DFT results

According to r²SCAN, Sr2ScHfO6 (C2/m) has a maximum ρλ over the transport axes of 31.1 ×10⁻¹⁶ Ω m² and a transport spin polarization Pt of -100 %. According to r²SCAN, orthorhombic Ba-Cu-Au compound Ba2Cu3Au (Fmmm, no. 69) has a maximum ρλ over the transport axes of 27.2 ×10⁻¹⁶ Ω m². At the r²SCAN level, monoclinic Ni-Zn-Ga compound Ni6Zn5Ga (P2/m, no. 10) shows a maximum ρλ over the transport axes of 14.7 ×10⁻¹⁶ Ω m². According to r²SCAN, rhombohedral Sc-Mg-Ir-Cu compound Sc4MgIr2Cu (R-3m, no. 166) has a maximum ρλ over the transport axes of 16.0 ×10⁻¹⁶ Ω m². According to r²SCAN, monoclinic Ca-Rh-Cu compound Ca4RhCu (C2/c, no. 15) has a maximum ρλ over the transport axes of 30.6 ×10⁻¹⁶ Ω m². According to r²SCAN, Pt5CuSi (P4/mmm) has a maximum ρλ over the transport axes of 8.65 ×10⁻¹⁶ Ω m². At the r²SCAN level, orthorhombic La-Pd-Ag compound La2PdAg2 (Amm2, no. 38) shows a maximum ρλ over the transport axes of 25.4 ×10⁻¹⁶ Ω m². According to r²SCAN, orthorhombic La2YbPdPt2Sn3 (Amm2, no. 38) has a maximum ρλ over the transport axes of 47.1 ×10⁻¹⁶ Ω m². At the r²SCAN level, tetragonal Sr-Ga compound Sr5Ga3 (I4/mcm, no. 140) shows a maximum ρλ over the transport axes of 61.5 ×10⁻¹⁶ Ω m² and a transport spin polarization Pt of 26 %. At the r²SCAN level, tetragonal Sc-Mg-Al compound Sc2MgAl9 (P4/mmm, no. 123) shows a maximum ρλ over the transport axes of 14.6 ×10⁻¹⁶ Ω m². According to r²SCAN, tetragonal Mn-Pd-Ga compound Mn2Pd9Ga (P4/mmm, no. 123) has a maximum ρλ over the transport axes of 14.7 ×10⁻¹⁶ Ω m² and a transport spin polarization Pt of 7 %. According to r²SCAN, In2Sn5 (R-3m) has a maximum ρλ over the transport axes of 8.75 ×10⁻¹⁶ Ω m². At the r²SCAN level, YCu2GeSi (I4mm) shows a maximum ρλ over the transport axes of 17.9 ×10⁻¹⁶ Ω m². At the r²SCAN level, monoclinic Sr4In5Ge2 (strontium indium germanide) (P2/m, no. 10) shows a maximum ρλ over the transport axes of 29.9 ×10⁻¹⁶ Ω m². At the r²SCAN level, Sr2Ag5Al5 (Amm2) shows a maximum ρλ over the transport axes of 29.6 ×10⁻¹⁶ Ω m². At the r²SCAN level, trigonal La2Au4SnSb (lanthanum gold tin antimonide) (P-3m1, no. 164) shows a maximum ρλ over the transport axes of 35.5 ×10⁻¹⁶ Ω m². According to r²SCAN, rhombohedral Sc-Rh-Zn-Ga compound Sc4Rh2ZnGa (R-3m, no. 166) has a maximum ρλ over the transport axes of 14.6 ×10⁻¹⁶ Ω m². At the r²SCAN level, Sr3Ag2In3 (Cmcm) shows a maximum ρλ over the transport axes of 43.8 ×10⁻¹⁶ Ω m². At the r²SCAN level, Hf4InC2Bi (P-6m2) shows a maximum ρλ over the transport axes of 89.1 ×10⁻¹⁶ Ω m². At the r²SCAN level, monoclinic Sr-La-Ir compound SrLa8Ir5 (C2/m, no. 12) shows a maximum ρλ over the transport axes of 41.7 ×10⁻¹⁶ Ω m². At the r²SCAN level, monoclinic MoCoP (molybdenum cobalt phosphide) (P2_1/m, no. 11) shows a maximum ρλ over the transport axes of 74.9 ×10⁻¹⁶ Ω m² and a transport spin polarization Pt of 30 %. According to r²SCAN+rVV10, La3As2O (Pnma) has a maximum ρλ over the transport axes of 93.3 ×10⁻¹⁶ Ω m². According to r²SCAN, tetragonal Nb-Mn compound Nb2Mn (I4/mmm, no. 139) has a maximum ρλ over the transport axes of 15.9 ×10⁻¹⁶ Ω m². At the r²SCAN level, tetragonal La2ScRh4As3 (lanthanum scandium rhodium arsenide) (P-4m2, no. 115) shows a maximum ρλ over the transport axes of 42.4 ×10⁻¹⁶ Ω m². At the r²SCAN level, monoclinic Ca-Mg-In compound Ca6Mg3In (P2_1/m, no. 11) shows a maximum ρλ over the transport axes of 37.9 ×10⁻¹⁶ Ω m². According to r²SCAN, monoclinic Sc4Sb2AsS (P2/m, no. 10) has a maximum ρλ over the transport axes of 26.4 ×10⁻¹⁶ Ω m². At the r²SCAN level, monoclinic SrPt8P2 (strontium platinum phosphide) (C2/m, no. 12) shows a maximum ρλ over the transport axes of 26.9 ×10⁻¹⁶ Ω m². At the r²SCAN level, orthorhombic Ca-Ni-Zn compound CaNiZn (Imma, no. 74) shows a maximum ρλ over the transport axes of 16.9 ×10⁻¹⁶ Ω m². At the r²SCAN level, orthorhombic Sr-Au-Zn compound Sr2AuZn2 (Amm2, no. 38) shows a maximum ρλ over the transport axes of 14.7 ×10⁻¹⁶ Ω m². At the r²SCAN level, monoclinic Pd3GaSb (palladium gallium antimonide) (P2_1/m, no. 11) shows a maximum ρλ over the transport axes of 25.3 ×10⁻¹⁶ Ω m². At the r²SCAN level, hexagonal Hf-Rh-Ir-Al compound Hf3RhIr2Al3 (P-62m, no. 189) shows a maximum ρλ over the transport axes of 32.9 ×10⁻¹⁶ Ω m². According to r²SCAN, 4H-Au (P63/mmc) has a maximum ρλ over the transport axes of 10.6 ×10⁻¹⁶ Ω m².